Simulation summary

Task: estimate the optB88-vdW result for SbFeO2S in Pmm2 (remark: another spin order may be lower).
Answer: net magnetic moment 3.17 μB per formula unit

Q: What does r2SCAN+U give for RaNiS2 in Cmcm?
A: The net magnetic moment is 0.00 μB per formula unit.

Task: estimate the r2SCAN+rVV10 result for RbBiCdTe3 in Cmcm.
Answer: net magnetic moment 0.00 μB per formula unit

Task: estimate the r2SCAN result for Mg2Rh5BeB2 in P4/mbm.
Answer: net magnetic moment 0.00 μB per formula unit

Task: estimate the r2SCAN-L result for ScTiMn2 in P4/mmm (remark: doubtful; another spin order may be lower).
Answer: net magnetic moment 2.63 μB per formula unit

Task: estimate the r2SCAN result for Ta7Fe4Si2C7 in I4/mmm.
Answer: net magnetic moment 0.00 μB per formula unit

Q: What does r2SCAN+rVV10 give for BaInAlSe4 in P4/nbm?
A: The net magnetic moment is 0.00 μB per formula unit.

Task: estimate the PBEsol result for Mn2PdNi3 in P2/m (remark: doubtful: it relaxed to a cell whose proportions differ from the given one's by over 8%; another spin order may be lower).
Answer: net magnetic moment 8.54 μB per formula unit

Q: What does r2SCAN+rVV10 give for K2FeSbSe4 in P-1?
A: The net magnetic moment is 0.00 μB per formula unit.

Task: estimate the r2SCAN result for MoFe6Sn4 in I4/mmm.
Answer: net magnetic moment 0.00 μB per formula unit

Q: What does PBEsol+SOC give for Sr2Cr3As2O2 in I-4m2 (remark: another spin order may be lower)?
A: The net magnetic moment is 3.24 μB per formula unit.

Q: What does r2SCAN+rVV10 give for Mo2TeSe3 in Pbcm?
A: The net magnetic moment is 0.00 μB per formula unit.

Task: estimate the r2SCAN result for Zr4Cd2In in Cmmm.
Answer: net magnetic moment 0.00 μB per formula unit

Q: What does SCAN+rVV10 give for RuNi2Pt2Pd in P4/mmm (remark: another spin order may be lower)?
A: The net magnetic moment is 1.91 μB per formula unit.

Q: What does PBE give for La2MnH7 in P3m1?
A: The net magnetic moment is 0.00 μB per formula unit.

Task: estimate the r2SCAN result for Th4SnO6 in I4/mmm.
Answer: net magnetic moment 0.00 μB per formula unit

Q: What does r2SCAN give for Sc2ZnSn in Fm-3m (remark: the magnetic order is undecided)?
A: The net magnetic moment is 0.00 μB per formula unit.

Task: estimate the r2SCAN result for Ir3CoO6 in Cmmm (remark: another spin order may be lower).
Answer: net magnetic moment 2.56 μB per formula unit

Task: estimate the HSE06 result for GdDyV2O8 in I-4m2 (remark: another spin order may be lower).
Answer: net magnetic moment 12.0 μB per formula unit

Task: estimate the r2SCAN result for Ag2TaSbO6 in C2/m.
Answer: net magnetic moment 0.00 μB per formula unit

Q: What does r2SCAN give for ScAg3Hg2 in P2_1/m?
A: The net magnetic moment is 0.00 μB per formula unit.

Task: estimate the WC result for HfTi2NbO8 in Imm2 (remark: another spin order may be lower).
Answer: net magnetic moment 0.77 μB per formula unit

Q: What does r2SCAN give for Ta4GaC3 in P6_3/mmc?
A: The net magnetic moment is 0.00 μB per formula unit.

Task: estimate the PBEsol result for Fe3PdB2 in Fmm2.
Answer: net magnetic moment 6.27 μB per formula unit

Task: estimate the r2SCAN result for CsNi2Sb2 in C2/m.
Answer: net magnetic moment 0.00 μB per formula unit

Task: estimate the r2SCAN result for GaSi2P in R3m.
Answer: net magnetic moment 0.00 μB per formula unit

Task: estimate the PBEsol result for MnCdTe2 in P-3m1 (remark: another spin order may be lower).
Answer: net magnetic moment 4.77 μB per formula unit

Task: estimate the PBEsol result for Hf3VCo4 in P4/mmm (remark: another spin order may be lower).
Answer: net magnetic moment 4.16 μB per formula unit

Task: estimate the r2SCAN result for M-niobium pentoxide.
Answer: net magnetic moment 0.00 μB per formula unit

Q: What does r2SCAN give for K2Ir2PtGe3 in Cmcm?
A: The net magnetic moment is 0.00 μB per formula unit.

Task: estimate the r2SCAN result for W2Be2Si in I4/mmm.
Answer: net magnetic moment 0.00 μB per formula unit

Task: estimate the r2SCAN result for Rh3Te8 in R-3.
Answer: net magnetic moment 0.00 μB per formula unit